Simulation summary

crystal, symmetry, functional, remark, total spin moment [μB/formula unit]
Hf2TiN4, "P6_3/mmc, hexagonal", r2SCAN meta-GGA, -, 0.00
Ti6Mn5Ir, "Immm, orthorhombic", r2SCAN meta-GGA, -, 3.31
monoclinic WP2, -, DFT (PBE), -, 0.00
CoPd3B2, Fmm2, optB86b-vdW, another spin order may be lower, 1.04
Ca3Rh5As, "R-3m, rhombohedral", r2SCAN+rVV10, -, 0.00
Fe14InSn, "P4/mmm, tetragonal", r2SCAN meta-GGA, -, 38.14
IrSbP, "Pc, monoclinic", r2SCAN meta-GGA, -, 0.00
TcMn2Os, "P4/mmm, tetragonal", r2SCAN meta-GGA, -, 5.19